GGA-PBE gives NaCaAl4 in F-43m a volume of the unit cell of 508.1 Å³, a number of formula units Z of 4 and a volume per atom of 21.17 Å³.
r²SCAN gives SrTa2N2 in R-3m a volume of the unit cell (hexagonal axes) of 215.1 Å³ and a number of atoms in the cell of 15.
r²SCAN gives Na3AmV2O8 in P21/c a cell volume V of 392.3 Å³ and a number of formula units Z of 2.
r²SCAN+rVV10 gives Tl4V2O7 in P-3m1 a conventional cell volume (Z = 1) of 230.0 Å³.
MACE-MPA-0 (machine-learned potential) gives CaPbTi2O6 in P4mm a unit-cell volume of 136.6 Å³, a number of atoms in the cell of 10 and a volume per atom of 13.66 Å³.
PW91 gives CdZn3S4 in Amm2 a unit-cell volume (16 atoms) of 369.8 Å³.
revTPSS predicts that cryolite (Na3AlF6) has a unit cell volume (Z = 2) of 241.0 Å³.
r²SCAN+U gives NbV2O6 in Pca21 a unit-cell volume of 380.2 Å³ and a number of atoms in the cell of 36.
r²SCAN predicts that Sc2HfIr5B2 in P4/mbm has a volume of the conventional unit cell of 284.0 Å³ and a number of atoms in the cell of 20.
PET-OMat-S (machine-learned potential) predicts that Co6Cu3AlIn2 in C2/m has a volume of the conventional unit cell (Z = 2) of 309.6 Å³.
DFT-LDA predicts that Na2SO4-V has a cell volume of 667.7 Å³ and a number of atoms in the cell of 56.
r²SCAN gives ZnY2Pd3 in P4/mmm a volume of the unit cell of 113.8 Å³, a number of formula units Z of 1 and a volume per atom of 18.96 Å³.
MACE-MPA-0 (machine-learned potential) gives ordered Ti0.25Hf0.75 in P4/mmm a unit cell volume (4 atoms) of 85.72 Å³.
r²SCAN gives Ba2Mg2Ga in C2/c a cell volume of 687.0 Å³ and a number of formula units Z of 4.
PET-OMAD-S (machine-learned potential) predicts that LaYN2 in R-3m has a unit cell volume (hexagonal axes) of 194.8 Å³ and a number of atoms in the cell of 12.
MACE-MPA-0 (machine-learned potential) gives Li3UO4 in I4/mmm a conventional cell volume (16 atoms) of 172.7 Å³ and a volume per atom of 10.79 Å³.
SevenNet-0 (machine-learned potential) predicts that K3Na6SbAs2O12 in I222 has a unit cell volume (48 atoms) of 786.4 Å³.
vdW-DF3-opt1 predicts that CaZnGe in P63/mmc has a unit cell volume (Z = 2) of 124.1 Å³ and a volume per atom of 20.69 Å³.
MACE-MPA-0+D3(BJ) (machine-learned potential) predicts that Mg3Zn4O7 in Imm2 has a volume of the unit cell of 336.5 Å³ and a number of atoms in the cell of 28.
GGA-PBE predicts that IrZrP2 in P4/nmm has a unit cell volume (8 atoms) of 128.8 Å³.
r²SCAN predicts that Co2Ni2Pt5 in I4/mmm has a volume of the unit cell (18 atoms) of 242.5 Å³ and a volume per atom of 13.47 Å³.
PET-OMat-S (machine-learned potential) predicts that MgLa2Cu3Al4 in P-4m2 has a unit cell volume (10 atoms) of 199.8 Å³.
GGA-PBEsol gives TaRhCoZn in F-43m a unit-cell volume of 216.1 Å³, a number of formula units Z of 4 and a volume per atom of 13.51 Å³.
r²SCAN gives Rb2U2O7 in C2/m a conventional cell volume of 411.2 Å³ and a number of atoms in the cell of 22.